DFT results

AlZn4Cu5 (space group P4/mmm) by r2SCAN -> energy above the hull (EAH) 20 meV/atom, crystal binding energy relative to isolated atoms 3.03 eV per atom, DOS(E_F) 0.22 per eV per atom, bare Sommerfeld coefficient 5.2 mJ/(mol K²), theoretical density 8.04 g/cc
Ti6PdSb2 (space group P-62m) by r2SCAN -> energy above the hull (EAH) 45 meV/atom, crystal binding energy relative to isolated atoms 4.62 eV per atom, DOS(E_F) 0.78 per eV per atom, bare Sommerfeld coefficient 16.47 mJ/(mol K²), theoretical density 6.52 g/cc, energy of formation including the spin-orbit interaction -0.473 eV per atom
AlTiB4 (space group Immm) by r2SCAN -> energy above the hull (EAH) 56 meV/atom, crystal binding energy relative to isolated atoms 6.04 eV per atom, DOS(E_F) 0.20 per eV per atom, bare Sommerfeld coefficient 2.82 mJ/(mol K²), theoretical density 3.85 g/cc
NaSi17 (space group Fd-3m) by r2SCAN -> energy above the hull (EAH) 63 meV/atom, crystal binding energy relative to isolated atoms 4.41 eV per atom, DOS(E_F) 0.13 per eV per atom, bare Sommerfeld coefficient 5.8 mJ/(mol K²), theoretical density 2.11 g/cc
RhNiCoCr (space group Pmmm) by r2SCAN -> energy above the hull (EAH) 65 meV/atom, crystal binding energy relative to isolated atoms 4.60 eV per atom, DOS(E_F) 0.67 per eV per atom, bare Sommerfeld coefficient 6.36 mJ/(mol K²), theoretical density 9.33 g/cc
NbCrCo (space group Imma) by r2SCAN -> energy above the hull (EAH) 120 meV/atom, crystal binding energy relative to isolated atoms 4.85 eV per atom, DOS(E_F) 0.98 per eV per atom, bare Sommerfeld coefficient 6.90 mJ/(mol K²), theoretical density 8.42 g/cc
PdAg5Br8 (space group I-4) by r2SCAN+rVV10 -> energy above the hull (EAH) 69 meV/atom, crystal binding energy relative to isolated atoms 2.64 eV per atom, DOS(E_F) 0.68 per eV per atom, bare Sommerfeld coefficient 22.4 mJ/(mol K²), theoretical density 6.08 g/cc
Ga3Pt4LaSr2 (space group P-4m2) by r2SCAN -> energy above the hull (EAH) 97 meV/atom, crystal binding energy relative to isolated atoms 4.79 eV per atom, DOS(E_F) 0.65 per eV per atom, bare Sommerfeld coefficient 15.2 mJ/(mol K²), theoretical density 9.78 g/cc, energy of formation including the spin-orbit interaction -0.881 eV per atom